First-principles data

Ti₉W₂O₂₄ in C222 by r2SCAN+U => calculated density 4.69 g/cc, signed distance to the hull of all other phases (positive above) 41 meV atom⁻¹
a-W₇₆La₂₄ (at.%) by r2SCAN (remark: a learned potential made the glass) => mass density (ρ) 13.203 g/cc, energy of formation ΔE_f 0.500 eV atom⁻¹
BiTi₂O₆ in C2/c by r2SCAN+rVV10 => calculated density 6.33 g/cc, signed distance to the hull of all other phases (positive above) 32 meV atom⁻¹, energy of cohesion 5.90 eV atom⁻¹
melt-quenched amorphous In₂O₃–Ga₂O₃ (70 mol% In₂O₃, 30 mol% Ga₂O₃) by r2SCAN+rVV10 (remark: a learned potential made the glass) => mass density (ρ) 6.40 g/cc
Sc₅MgGa₃ in P6₃/mcm by r2SCAN => calculated density 4.22 g/cc, signed distance to the hull of all other phases (positive above) 7 meV atom⁻¹, energy of cohesion 3.91 eV atom⁻¹, N(E_F) 0.62 per eV per atom
AuAg₂Sb₄ in C2/m by PBEsol => calculated density 9.066 g/cc, mean nearest-neighbour distance 2.847 Å, cell parameter a 13.19 Å, b-axis length 4.409 Å, c lattice constant 6.108 Å, conventional unit cell angle β 111.8 °
Mg₂CuO₂Cl₂ in I4/mmm by r2SCAN => calculated density 3.296 g/cc, mean nearest-neighbour distance 2.212 Å, cell parameter a 3.692 Å, c lattice constant 15.90 Å, average distance from the Mg site to its 4 nearest neighbors 2.295 Å
HfZr₂ in P6/mmm by r2SCAN => calculated density 8.83 g/cc, signed distance to the hull of all other phases (positive above) -20 meV atom⁻¹, N(E_F) 0.67 per eV per atom
melt-quenched amorphous (SnO₂)₀.₇₂₆(Ga₂O₃)₀.₁₉(ZnO)₀.₀₈₃ by r2SCAN+rVV10 (remark: a learned potential made the glass) => mass density (ρ) 6.21 g/cc
melt-quenched amorphous As₂₄S₇₆ (at.%) by r2SCAN+rVV10 (remark: a learned potential made the glass) => mass density (ρ) 2.66 g/cc
LiBaZnF₆ in P312 by r2SCAN => calculated density 4.113 g/cc, mean nearest-neighbour distance 2.022 Å, cell parameter a 5.214 Å, c lattice constant 5.549 Å, average distance from the Ba site to its 6 nearest neighbors 2.603 Å
melt-quenched amorphous Sb₁₂Te₄₉Se₃₉ (at.%) by r2SCAN+rVV10 (remark: a learned potential made the glass) => mass density (ρ) 5.38 g/cc